According to HSE06 + spin-orbit coupling, BaAgAuSiTe4 in #5 has a Seebeck coefficient S of the undoped material at 300 K of 92 μV/K, a Seebeck coefficient S of the undoped material at 600 K of 46 μV/K and a Seebeck coefficient S of the undoped material at 900 K of 36 μV/K.
According to HSE06 + spin-orbit coupling, the aluminum tantalum sulfide AlTaS4 in #10 has a thermoelectric power of the undoped crystal along its least conducting principal axis at 300 K of -221 μV/K, a thermoelectric power of the undoped crystal along its least conducting principal axis at 600 K of 157 μV/K and a thermoelectric power of the undoped crystal along its least conducting principal axis at 900 K of 274 μV/K.
At the r2SCAN + spin-orbit coupling level, InPSe3S in #1 shows a Seebeck coefficient along the maximum-conductivity direction at zero doping and T = 900 K of -285 μV/K, a Seebeck coefficient α without doping (second most conductive axis, T = 900 K) of -121 μV/K and a thermoelectric power of the undoped crystal along its least conducting principal axis at 900 K of -486 μV/K.
At the HSE06 + spin-orbit coupling level, half-Heusler HfPdSn in #216 shows a Seebeck coefficient S of the undoped material at 300 K of -175 μV/K, a Seebeck coefficient S of the undoped material at 600 K of -85 μV/K and a Seebeck coefficient S of the undoped material at 900 K of -56 μV/K.
According to HSE06 + spin-orbit coupling, the hafnium telluride HfTe5 in #63 has a Seebeck coefficient S of the undoped material at 300 K of -79 μV/K, a Seebeck coefficient S of the undoped material at 600 K of -86 μV/K and a Seebeck coefficient S of the undoped material at 900 K of -65 μV/K.
At the r2SCAN + spin-orbit coupling level, the barium magnesium silicide BaMgSi in #62 (remark: The undoped crystal's own electrons and holes change the coefficient by 10 μV/K or more up to 10¹⁸ per cm³ at 300 K, up to 10¹⁹ at 600 K and up to 10²⁰ at 900 K, and the second set's often at heavier doping and lower temperature too. Those values hang on the gap, and on giving electrons and holes the same relaxation time. r2SCAN usually makes a gap too narrow. HSE06 gives these bands a gap of 0.37 eV) shows an intrinsic Seebeck coefficient along the c axis at 300 K of 321 μV/K, an intrinsic Seebeck coefficient along the c axis at 600 K of 159 μV/K and an intrinsic Seebeck coefficient along the c axis at 900 K of 84 μV/K.
According to HSE06 + spin-orbit coupling, orthorhombic CuS in #63 has an intrinsic Seebeck coefficient along the c axis at 300 K of 4 μV/K.
According to HSE06 + spin-orbit coupling, LaAsTe in #62 has an intrinsic Seebeck coefficient along the c axis at 300 K of -475 μV/K, an intrinsic Seebeck coefficient along the c axis at 600 K of -197 μV/K and an intrinsic Seebeck coefficient along the c axis at 900 K of -89 μV/K.
At the HSE06 + spin-orbit coupling level, BiSbTe3 in #10 shows a Seebeck coefficient along the maximum-conductivity direction at zero doping and T = 300 K of 45 μV/K, a Seebeck coefficient along the maximum-conductivity direction at zero doping and T = 600 K of 10 μV/K, a Seebeck coefficient α without doping (second most conductive axis, T = 300 K) of 45 μV/K and a Seebeck coefficient α without doping (second most conductive axis, T = 600 K) of 13 μV/K.
At the r2SCAN + spin-orbit coupling level, tetragonal PdO in #131 (remark: The undoped crystal's own electrons and holes change the coefficient by 10 μV/K or more up to 10²¹ per cm³ at 300 K, up to 10²¹ at 600 K and up to 10²¹ at 900 K, and the second set's often at heavier doping and lower temperature too. Those values hang on the overlap, and on giving electrons and holes the same relaxation time. r2SCAN can close a real gap) shows a Seebeck coefficient S of the undoped material at 300 K of 17 μV/K, a Seebeck coefficient S of the undoped material at 600 K of 24 μV/K and a Seebeck coefficient S of the undoped material at 900 K of 26 μV/K.
At the r2SCAN + spin-orbit coupling level, β-NaFeO2-type MgSnN2 shows an intrinsic a-axis thermopower at 900 K of -766 μV/K, a thermoelectric power of the undoped crystal parallel to the b axis at 900 K of -799 μV/K and an intrinsic Seebeck coefficient along the c axis at 900 K of -638 μV/K.
At the r2SCAN + spin-orbit coupling level, the titanium cobalt arsenide TiCoAs in #62 (remark: The undoped crystal's own electrons and holes change the coefficient by 10 μV/K or more up to 10²¹ per cm³ at 300 K, up to 10²¹ at 600 K and up to 10²¹ at 900 K, and the second set's often at heavier doping and lower temperature too. Those values, of which some even have their sign reversed, hang on the overlap, and on giving electrons and holes the same relaxation time. r2SCAN can close a real gap. HSE06 gives these bands no gap) shows a Seebeck coefficient S of the undoped material at 300 K of -4 μV/K, a Seebeck coefficient S of the undoped material at 600 K of -11 μV/K and a Seebeck coefficient S of the undoped material at 900 K of -8 μV/K.
At the HSE06 + spin-orbit coupling level, Bi2O2Se in #15 shows a Seebeck coefficient S of the undoped material at 900 K of -518 μV/K.
At the HSE06 + spin-orbit coupling level, the lanthanum gallium chloride La3Ga4Cl in #140 shows an intrinsic a-axis thermopower at 300 K of 4 μV/K, an intrinsic a-axis thermopower at 600 K of 10 μV/K, an intrinsic a-axis thermopower at 900 K of 16 μV/K, an intrinsic Seebeck coefficient along the c axis at 300 K of -17 μV/K, an intrinsic Seebeck coefficient along the c axis at 600 K of -22 μV/K and an intrinsic Seebeck coefficient along the c axis at 900 K of -22 μV/K.
According to r2SCAN + spin-orbit coupling, Bi3O2S3 in I4/mmm (remark: The undoped crystal's own electrons and holes change the coefficient by 10 μV/K or more up to 10¹⁹ per cm³ at 300 K, up to 10²⁰ at 600 K and up to 10²¹ at 900 K, and the second set's often at heavier doping and lower temperature too. Those values, of which some even have their sign reversed, hang on the gap, and on giving electrons and holes the same relaxation time. r2SCAN usually makes a gap too narrow. HSE06 gives these bands a gap of 0.36 eV) has an intrinsic a-axis thermopower at 300 K of -182 μV/K, an intrinsic a-axis thermopower at 600 K of -104 μV/K and an intrinsic a-axis thermopower at 900 K of -80 μV/K.
At the HSE06 + spin-orbit coupling level, In2GeTe4 in I-42m shows an intrinsic a-axis thermopower at 300 K of -105 μV/K, an intrinsic a-axis thermopower at 600 K of -38 μV/K, an intrinsic a-axis thermopower at 900 K of -21 μV/K, an intrinsic Seebeck coefficient along the c axis at 300 K of -369 μV/K, an intrinsic Seebeck coefficient along the c axis at 600 K of -260 μV/K and an intrinsic Seebeck coefficient along the c axis at 900 K of -224 μV/K.